## Sc₄Ni₅Zn [P4/mmm]
r2SCAN results
3d orbital population per Sc atom (occupied states): 2.0
centroid of the occupied Sc 3d PDOS (E_F = 0): -2.19 eV
3d orbital population per Ni atom (occupied states): 8.9
centroid of the occupied Ni 3d PDOS (E_F = 0): -2.01 eV
3d orbital population per Zn atom (occupied states): 10
centroid of the occupied Zn 3d PDOS (E_F = 0): -7.44 eV

## inverse perovskite Yb₃SnO
r2SCAN results
5d orbital population per Yb atom (occupied states): 1.5
centroid of the occupied Yb 5d PDOS (E_F = 0): -3.46 eV
4f orbital population per Yb atom (occupied states): 13.8
centroid of the occupied Yb 4f PDOS (E_F = 0): -0.27 eV
5s orbital population per Sn atom (occupied states): 1.1
centroid of the occupied Sn 5s PDOS (E_F = 0): -7.73 eV